SrCdYTaO6 (space group F-43m) by DFT-HSE06 (remark: doubtful: two programs disagree under PBEsol) -> effective mass of electrons 0.80 mₑ
Nd₂TiO₅ (space group Pnma, #62) by DFT-r2SCAN -> effective mass of electrons 2.70 mₑ
LaAlMoO₆ (space group P312, #149) by DFT-r2SCAN -> effective mass of electrons 1.50 mₑ
Ga₄PAs₂Sb (space group I-4, #82) by DFT-r2SCAN -> effective mass of electrons 0.07 mₑ
LaYO3 (space group R-3), +0.75% biaxial strain in the (11-20) plane by DFT-PBEsol -> effective mass of electrons 0.56 mₑ
nickel stannate (space group R-3, #148) by r2SCAN+U -> effective mass of electrons 0.29 mₑ
Bi2MgO6 (space group P42/mnm) by DFT-r2SCAN -> effective mass of electrons 0.19 mₑ
Cd₂ScTaO₆ (space group P2₁/c, #14) by DFT-r2SCAN -> effective mass of electrons 0.39 mₑ
RbK₂TbV₂O₈ (space group P-3m1, #164) by DFT-r2SCAN -> effective mass of electrons 1.70 mₑ
CsBe₄P₃ (space group P4/mmm, #123) by DFT-PBEsol -> effective mass of electrons 0.35 mₑ
ScNbRh₂Bi₂ (space group Pmn2₁, #31) by DFT-r2SCAN -> effective mass of electrons 0.83 mₑ
MgCdGe₂O₆ (space group C2/c, #15) by DFT-r2SCAN -> effective mass of electrons 0.33 mₑ
CdBeZn2O4 (space group I-42m) by DFT-r2SCAN -> effective mass of electrons 0.25 mₑ
RbGdHgTe₃ (space group Cmcm, #63) by r2SCAN+rVV10 -> effective mass of electrons 0.31 mₑ
TiSiC₂ (space group Pmn2₁, #31) by DFT-PBEsol -> effective mass of electrons 0.53 mₑ
SrZrTeO₆ (space group P312, #149) by mTASK -> effective mass of electrons 0.84 mₑ